Computed values

formula, symmetry, theory, remark, result
Ga3Se4, P-43m, r2SCAN+rVV10, -, volume of the conventional unit cell 176.9 Å³; number of formula units Z 1
AlB3N4, Imm2, PBE+D3(BJ), -, volume of the unit cell (16 atoms) 158.1 Å³
SnPbSSe, R3m, GGA-PBEsol, -, unit-cell volume (hexagonal axes) 310.2 Å³; number of formula units Z 3
Bi2FeF8, C2/m, GGA-PBEsol, -, cell volume (22 atoms) 317.4 Å³
HfTaTi2Si4, Pmmm, PET-MAD-S 1.6 (machine-learned potential), -, unit-cell volume 124.1 Å³; number of atoms in the cell 8
SnGe, P-3m1, optB88-vdW, -, cell volume 123.7 Å³; number of atoms in the cell 4
TiGe3O8, P3m1, MACE-MPA-0 (machine-learned potential), -, unit cell volume (Z = 1) 266.7 Å³; volume per atom 22.23 Å³
ordered Mg0.2Cd0.8S, I-4m2, r²SCAN, -, cell volume V 496.4 Å³; number of atoms in the cell 20
In3PAsSb, Cm, GGA-PBE, -, unit cell volume (12 atoms) 364.3 Å³
Sr3TaNbO8, R3m, LDA, -, unit cell volume (hexagonal axes) 576.8 Å³; number of formula units Z 3; volume per atom 14.79 Å³
Ruddlesden–Popper Sr3Ti2O7, I4/mmm, rigid-ion Morse (force field), -, conventional cell volume (Z = 2) 315.0 Å³
CoV, Pm-3m, GGA-PBEsol, -, conventional cell volume 23.31 Å³; number of atoms in the cell 2
Rh2Pd3PtFe2, Pmmm, PET-OMat-S (machine-learned potential), -, cell volume (Z = 1) 114.9 Å³
PbNiRbF7, Cmcm, PBE+U, -, unit cell volume (40 atoms) 630.8 Å³
F, P21/c, HSE06+D3(BJ), -, unit cell volume (4 atoms) 74.12 Å³; volume per atom 18.53 Å³
NbZrHf2O8, C222, MACE-MPA-0 (machine-learned potential), -, unit cell volume 340.7 Å³; number of formula units Z 2
NbNiSr2O6, I4/m, r²SCAN, -, volume of the conventional unit cell (Z = 2) 239.6 Å³
Tl2ReCl2Br4, C2/m, HSE06, not the ground state, unit cell volume 565.3 Å³; number of atoms in the cell 18
BaSi2, P4332, HISS, -, unit cell volume 300.7 Å³; number of formula units Z 4
AgLaOS, P4/nmm, r²SCAN, -, cell volume 150.6 Å³; number of atoms in the cell 8
Ni2SSe, P-6m2, GGA-PBEsol, -, cell volume V 55.07 Å³; number of formula units Z 1; volume per atom 13.77 Å³
Hf2Nb2VN5, P3m1, GGA-PBEsol, -, conventional cell volume (10 atoms) 106.1 Å³
LiNaAl2S4, I-4, PET-OMat-S (machine-learned potential), -, cell volume 349.2 Å³; number of formula units Z 2
TaZnO3F, Pc, r2SCAN+rVV10, -, cell volume (Z = 2) 136.1 Å³
AgTlTe2, P4/nmm, r2SCAN+rVV10, -, unit cell volume (Z = 2) 235.0 Å³
Al2Ga2AsSb3, Pmm2, optB88-vdW, -, cell volume V 226.2 Å³; number of formula units Z 1; volume per atom 28.27 Å³
MgLu2, P63/mmc, GGA-PBEsol, -, unit cell volume 156.4 Å³; number of formula units Z 2
Ga5PdTm, P4/mmm, r²SCAN, -, unit cell volume 125.8 Å³; number of formula units Z 1
PtSbTe, P213, r2SCAN+rVV10, -, unit cell volume (12 atoms) 283.9 Å³
ordered Sn0.5Ge0.5O2, P-421m, r²SCAN, -, cell volume V 128.4 Å³; number of atoms in the cell 12
ordered GdCu2Ge0.5Si1.5, P4/mmm, r2SCAN+rVV10, -, unit-cell volume (20 atoms) 317.6 Å³
K2Ag4Se3, C2/m, GGA-PBE, -, volume of the unit cell (36 atoms) 933.5 Å³